When MgHg₃Se₄ in C2/m is calculated with optPBE-vdW, the volume per atom is 25.6 Å³/atom.
When Ti₂VRh in P4/mmm is calculated with r2SCAN, the volume per atom is 15.0 Å³/atom.
When TaV5Nb in P-1 is calculated with PBEsol, the volume per atom is 14.4 Å³/atom.
When La2NiC2 in I4/mmm is calculated with r2SCAN, the volume per atom is 18.8 Å³/atom.